Simulation summary

DFT-r2SCAN predicts that hexagonal Ca3SbBO3 (P63/mmc) has a Sb 5s orbital occupancy per atom of 1.7, an occupied Sb 5s band centre relative to the VBM of -7.74 eV, a Sb 5p orbital occupancy per atom of 5.0, an occupied Sb 5p band centre relative to the VBM of -0.76 eV, a B 2p orbital occupancy per atom of 1.0 and an occupied B 2p band centre relative to the VBM of -6.10 eV.
DFT-r2SCAN predicts that monoclinic NbMo4 (C2/m) has a plasma frequency of 7.67 eV, an rms electron group velocity at E_F of 8.58 ×10⁵ m/s, a resistivity–mean free path product (ρλ) of 7.56 ×10⁻¹⁶ Ω m², a ħω_p,min of 7.55 eV, a largest principal plasma frequency of 7.81 eV and a resistivity–mean free path product along the best axis of 7.08 ×10⁻¹⁶ Ω m².
r2SCAN+rVV10 shifted to the HSE06 gap predicts that rhombohedral Eu2SeAt2 (R-3m) has a computed offset of the absorption onset above the band gap of 0.25 eV, a direct absorption onset at α = 10 μm⁻¹ of 1.93 eV, an absorption coefficient at 589 nm from direct transitions of 30 per μm and a theoretical maximum power conversion efficiency of a 0.5 μm thick solar cell from direct absorption of 20.7 %.
r2SCAN with HSE06 band edges gives a vacancy on the rhodium sublattice in cubic RhPSe (P213) (remark: further charges may be stable) a trap level E_t − E_v (0/−1) of 0.98 eV, a trap depth E_c − E_t (0/−1) of 0.87 eV, a trap level E_t − E_v (−1/−2) of 1.11 eV, a trap depth E_c − E_t (−1/−2) of 0.74 eV, a trap level E_t − E_v (−2/−3) of 1.31 eV and a trap depth E_c − E_t (−2/−3) of 0.54 eV.
DFT-HSE06 predicts that trigonal Al2WO6 (P-31m) has an optical dielectric constant of 4.56, an optical index n of 2.14, a birefringence δ of 0.117, a normal-incidence reflectance below the band gap of 0.131 and an α_e of 10.8 Å³ per formula unit.
DFT-r2SCAN predicts that orthorhombic Ru3O5(OH) (Pmn21) has a density of 6.84 g/cc, an energy relative to competing phases of 36 meV per atom, a cohesive energy (E_coh) of 4.93 eV per atom and a Fermi-level density of states of 0.28 per eV per atom.
DFT-r2SCAN predicts that monoclinic Mg3Al14O24 (Cm) has a b-axis hole mass m_h,b of 4.9 m0 and an effective mass of holes at 2° to the c-axis of 33 m0.
DFT-r2SCAN predicts that a (10-11)-oriented CaCu5-type SrCu5 surface (SrCu2 termination above Cu) has a vacuum work function of 2.60 eV.